Q: What does DFT (r2SCAN) give for Fe3GdO6 in P21/c?
A: The magnetic moment is 0.00 μB per atom.

Task: estimate the DFT (r2SCAN) result for MoTa3Ti in Cm.
Answer: formation energy -0.04 eV per atom

Q: What does DFT (r2SCAN) give for CoMn3 in Immm?
A: The elastic constant (C11) is 163 GPa, the elastic constant (C12) is 86.5 GPa, the elastic constant (C13) is 103 GPa, the elastic constant (C22) is 218 GPa, the elastic constant (C23) is 22.9 GPa and the elastic constant (C33) is 217 GPa.

Q: What does DFT (r2SCAN) give for SrH2Cl4 in Fdd2?
A: The bulk modulus is 17 GPa.

Q: What does r2SCAN + spin-orbit coupling give for O2Ta in Pbca (remark: The undoped crystal's own electrons and holes change the coefficient by 10 μV/K or more up to 10²¹ per cm³ at 300 K, up to 10²¹ at 600 K and up to 10²¹ at 900 K, and the second set's often at heavier doping and lower temperature too. Those values, of which some even have their sign reversed, hang on the overlap, and on giving electrons and holes the same relaxation time. r2SCAN can close a real gap)?
A: The undoped Seebeck coefficient (300 K) is -30 μV/K, the undoped Seebeck coefficient (600 K) is -39 μV/K and the undoped Seebeck coefficient (900 K) is -49 μV/K.

Q: What does r2SCAN+rVV10 give for Ba2HfMnSe5 in Cmc21?
A: The mean phonon frequency (Ba) is 88 cm-1, the mean phonon frequency (Mn) is 165 cm-1, the mean phonon frequency (Hf) is 97 cm-1 and the mean phonon frequency (Se) is 135 cm-1.

Q: What does DFT (r2SCAN) give for AlC4LiN8Sr2 in C2/c?
A: The field gradient Vzz (Li) is 0.095 ×10²¹ V/m², the field gradient's asymmetry (Li) is 0.13, the quadrupole coupling size (Li) is 0.092 MHz, the highest NQR line (Li) is 0.046 MHz, the field gradient Vzz (Al) is 0.53 ×10²¹ V/m² and the field gradient's asymmetry (Al) is 0.95.

Task: estimate the DFT (r2SCAN) result for Al2MgN4Sn in I-42m.
Answer: formation energy -1.01 eV per atom

Task: estimate the DFT (r2SCAN) result for Al2Cu4ScZn in R-3m.
Answer: colour CIELAB (L*) 78, colour CIELAB (a*) 1, colour CIELAB (b*) 1 and colour CIELAB (C*) 1

Task: estimate the r2SCAN+U result for double perovskite MnNiO6Sm2 (temperature: 300 K).
Answer: lattice thermal conductivity (a) 6.9 W/(m K), lattice thermal conductivity (b) 5.9 W/(m K) and lattice thermal conductivity (c) 7.5 W/(m K)

Q: What does DFT (r2SCAN) give for LuO19Ta7 in P-6c2?
A: The highest phonon frequency is 991 cm-1, the mean phonon frequency is 376 cm-1, the Debye temperature of the mean phonon frequency is 721 K, the widest phonon gap is 25 cm-1, the zero point energy is 69.9 meV/atom and the isochoric specific heat at 298 K is 0.288 J/(g K).

Q: What does DFT (r2SCAN) give for a pair made of Mg substituting for Hf and Ti substituting for Hf in ordered Hf0.5Zr0.5O2 in Pc (ordered alloy) (remark: the host may rearrange around Mg_Hf–Ti_Hf(+2); the host may rearrange around Mg_Hf(+1); a lower state of Mg_Hf(+1) may be missing)?
A: The binding energy (positive if they attract) (Mg_Hf(+1) + Ti_Hf(+1) → Mg_Hf–Ti_Hf(+2)) is 0.32 eV.

Task: estimate the DFT (r2SCAN) result for Hg-1223 (Ba2Ca2Cu3HgO8).
Answer: volume 14.9 Å³ per atom

Task: estimate the hybrid DFT (HSE06) result for S27Sb17 in P1.
Answer: sizes of the largest moments within atomic spheres (S) 0.16 μB and sizes of the largest moments within atomic spheres (Sb) 0.10 μB

Q: What does DFT (r2SCAN) give for hexagonal O2SY2 (temperature: 600 K)?
A: The lattice thermal conductivity within one 100 nm grain (a) is 5.9 W/(m K), the lattice thermal conductivity within one 100 nm grain (b) is 5.9 W/(m K) and the lattice thermal conductivity within one 100 nm grain (c) is 3.5 W/(m K).

Task: estimate the DFT (PBEsol) result for BiKLi2 in Pmmn.
Answer: transverse speed of sound in a polycrystal 1.669 km/s and elastic Debye temperature 180.7 K

Q: What does r2SCAN+rVV10 give for Lu2Se3 in Fddd?
A: The vibrational free energy (50 K) is 23 meV/atom, the vibrational free energy (100 K) is 18 meV/atom, the vibrational free energy (200 K) is -6 meV/atom, the vibrational free energy (298 K) is -42 meV/atom, the vibrational free energy (600 K) is -195 meV/atom and the vibrational free energy (1000 K) is -458 meV/atom.

Task: estimate the r2SCAN+rVV10 with HSE06 band edges result for a vacant Sn site in ordered SnTe0.5S1.5 in C2/m (Wyckoff site 4i, x = 0.25, y = 0, z = 0.5).
Answer: unpaired electrons (charge +2) 0.00, unpaired electrons (charge +1) 1 and unpaired electrons (charge 0) 0.00

Q: What does DFT (r2SCAN) give for GaAl2N2P in P3m1?
A: The lattice constant a is 3.353 Å and the lattice constant c is 8.430 Å.

Task: estimate the DFT (r2SCAN) result for Co5Pt4 in I4/mmm.
Answer: absorption of a small sphere in water (400 to 700 nm) 12 μm²/μm³ and absorption of a small sphere in water (700 to 1350 nm) 3.2 μm²/μm³

Task: estimate the hybrid DFT (HSE06) result for FeLa2NiO6 in C2/m.
Answer: calculated gap of one spin 3.75 eV

Task: estimate the r2SCAN+rVV10 result for H3NO4 in Pna21.
Answer: electrons per atom (filled shells, N 2p) 1.8, band centre from the valence band top (filled shells, N 2p) -7.25 eV, electrons per atom (filled shells, H 1s) 0.4, band centre from the valence band top (filled shells, H 1s) -7.96 eV, electrons per atom (filled shells, O 2p) 4.6 and band centre from the valence band top (filled shells, O 2p) -3.45 eV

Q: What does r2SCAN+rVV10 give for CsI2 in C2/m?
A: The calculated band gap is 1.64 eV.

Task: estimate the r2SCAN+rVV10 result for Ca2PCl in R-3m.
Answer: density 2.43 g/cm³, energy above competing phases 17 meV/atom and cohesive energy 4.28 eV/atom